Calculations on rhombohedral Cs<sub>2</sub>RbKBr<sub>4</sub> (R-3m) with r2SCAN meta-GGA yield a ρ<sub>calc</sub> of 3.38 g/cm³, a signed distance to the hull of all other phases (positive above) of 11 meV/atom and a cohesion energy of 3.03 eV per atom.
With r2SCAN meta-GGA, we obtain for Li2SrRh2 (I4/mmm) a ρ<sub>calc</sub> of 5.42 g/cm³, a cohesion energy of 3.12 eV per atom and a Fermi-level density of states of 0.84 per eV per atom.